Simulation summary

KPuSn2Cl8 [#2]
functional: r2SCAN+rVV10
m(Pu): 4.72 Bohr magnetons

LaCeCuS4 [P21/m]
functional: r²SCAN
m(Ce): 0.87 Bohr magnetons

Hf2VAl3 [#194]
functional: r²SCAN
m(Hf): -0.18 Bohr magnetons
m(V): 2.05 Bohr magnetons

PaTl2Po3 [#12]
functional: r2SCAN+rVV10
m(Pa): 1.05 Bohr magnetons

ZnCr2TiO6 [#146]
functional: r2SCAN+U
m(Ti): 0.05 Bohr magnetons

EuCl3·6H2O [#13]
functional: r2SCAN+rVV10
m(Eu): 5.97 Bohr magnetons

Sr2AcUO6 [#14]
functional: r2SCAN+U
m(U): 0.90 Bohr magnetons

CsTl2CeBr6 [#14]
functional: r2SCAN+U
m(Ce): 1.01 Bohr magnetons

Nb2FeNi3 [#194]
functional: r²SCAN
m(Fe): 2.88 Bohr magnetons
m(Ni): 0.52 Bohr magnetons

Na4Ce3MnS8 [#166]
functional: r²SCAN
m(Ce): 0.72 Bohr magnetons
m(Mn): 4.48 Bohr magnetons

Rb3Cr2NpSe6 [#12]
functional: r2SCAN+rVV10
m(Cr): 3.10 Bohr magnetons
m(Np): 3.61 Bohr magnetons

Li2CeFeH8 [#10]
functional: r²SCAN
m(Ce): 0.86 Bohr magnetons
m(Fe): -0.77 Bohr magnetons

Y2ScMg [#123]
functional: r²SCAN
m(Y): 0.13 Bohr magnetons
m(Sc): 0.48 Bohr magnetons
m(Mg): -0.03 Bohr magnetons

K3RaI4 [#194]
functional: r2SCAN+rVV10
m(Ra): 0.20 Bohr magnetons

Ni9CuSi2 [#123]
functional: r²SCAN
m(Cu): 0.04 Bohr magnetons

ScVRh4Ga2 [#123]
functional: r²SCAN
m(V): 1.56 Bohr magnetons
m(Rh): 0.07 Bohr magnetons

Sc6IrTe2 [#189]
functional: r²SCAN
m(Ir): 0.04 Bohr magnetons

Ca2AgRuO6 [#146]
functional: r²SCAN
m(Ag): -0.43 Bohr magnetons
m(Ru): 1.10 Bohr magnetons

Fe2Co2NiIrGa2 [#115]
functional: r²SCAN
m(Fe): 3.18 Bohr magnetons
m(Ni): 0.67 Bohr magnetons
m(Ir): 0.49 Bohr magnetons

K2NaEuCl6 [#166]
functional: r2SCAN+rVV10
m(Eu): 6.10 Bohr magnetons
m(Cl): -0.03 Bohr magnetons

Na2In2RhO6 [#12]
functional: r²SCAN
m(Rh): 0.56 Bohr magnetons

Cs3MoF8 [#121]
functional: r2SCAN+U
m(Mo): 0.61 Bohr magnetons

Mn23FeO32 [P-1]
functional: r2SCAN+U
m(Fe): -3.92 Bohr magnetons

K2Ce2NpS6 [#12]
functional: r2SCAN+rVV10
m(Ce): 0.95 Bohr magnetons
m(Np): 3.00 Bohr magnetons

Sr2CaAlSi2 [#72]
functional: r²SCAN
m(Sr): 0.05 Bohr magnetons
m(Ca): 0.05 Bohr magnetons
m(Al): 0.03 Bohr magnetons

Au2TiAl [#123]
functional: r²SCAN
m(Ti): 0.89 Bohr magnetons

CuNiCoF6 [#15]
functional: r2SCAN+U
m(Cu): -0.77 Bohr magnetons
m(Ni): 1.73 Bohr magnetons
m(Co): 2.59 Bohr magnetons

CsCl-type HfCo
functional: r²SCAN
m(Hf): -0.18 Bohr magnetons
m(Co): 1.44 Bohr magnetons

CuRuTeO6 [#15]
functional: r²SCAN
m(Cu): 0.60 Bohr magnetons
m(Ru): 1.21 Bohr magnetons

RbNpMoO6 [#12]
functional: r²SCAN
m(Mo): 0.18 Bohr magnetons

Ba2ThPuO6 [#12]
functional: r2SCAN+U
m(Pu): 3.58 Bohr magnetons

Y6NiBi2 [#189]
functional: r2SCAN+rVV10
m(Ni): 0.23 Bohr magnetons
m(Bi): -0.03 Bohr magnetons